Computed values

LDA predicts that orthorhombic Si2TaTi (space group Cmmm, No. 65) has a conventional cell volume (Z = 2) of 117.2 Å³ and a volume per atom of 14.65 Å³.

r2SCAN gives rhombohedral GaMnV6 (space group R-3m, No. 166) a volume of the unit cell (hexagonal axes) of 312.2 Å³ and a number of formula units Z of 3.

PET-OMat-S (machine-learned potential) predicts that orthorhombic MgS2Se2Zn3 (space group Pmm2, No. 25) has a volume of the unit cell (8 atoms) of 180.9 Å³.

MACE-MPA-0 (machine-learned potential) gives orthorhombic AgAuSn8 (space group C222, No. 21) a unit cell volume (20 atoms) of 526.4 Å³ and a volume per atom of 26.32 Å³.

PET-MAD-S 1.6+D3(BJ) (machine-learned potential) predicts that WMo2S6 (space group Cm) has a unit cell volume of 320.0 Å³ and a number of atoms in the cell of 18.

r2SCAN+rVV10 gives triclinic C16H15N3OS (space group P-1, No. 2) a cell volume of 694.8 Å³ and a number of atoms in the cell of 72.

OFR2 gives HfTaNbCu (space group F-43m) a conventional cell volume of 270.8 Å³ and a number of formula units Z of 4.

r2SCAN predicts that ReAlSi (space group C2/m) has a volume of the unit cell (Z = 4) of 161.3 Å³ and a volume per atom of 13.44 Å³.